Computed values

| Formula | Symmetry | Method | Result |
|---|---|---|---|
| Cd$_{4}$At$_{7}$Cl | #1 | DFT-HSE06 | unit cell volume 574.4 Å³; number of formula units Z 1; volume per atom 47.87 Å³ |
| barium germanate | #155 | MACE-MPA-0+D3(BJ) (machine-learned potential) | volume of the unit cell (hexagonal axes) 439.1 Å³; number of atoms in the cell 30; volume per atom 14.63 Å³ |
| HfS2 | Fm-3m | SevenNet-l3i5 (machine-learned potential) | cell volume V (Z = 4) 242.1 Å³; volume per atom 20.17 Å³ |
| HoTi2Ga4 | I4/mmm | DFT-r2SCAN | unit cell volume (Z = 2) 245.4 Å³; volume per atom 17.53 Å³ |
| intermetallic Fe$_{3}$Co$_{3}$Pt$_{2}$ | #47 | DFT-PBEsol | unit cell volume 96.74 Å³; number of atoms in the cell 8 |
| Ta4Pd | Fmmm | DFT-PBEsol | cell volume (Z = 4) 339.6 Å³ |
| Sc4Rh3Cu | P4/mmm | DFT-PBEsol | cell volume V (Z = 1) 130.4 Å³ |
| sodium copper phosphide (Na$_{3}$Cu$_{3}$P$_{2}$) | #47 | DFT-PBEsol | cell volume (Z = 1) 174.5 Å³ |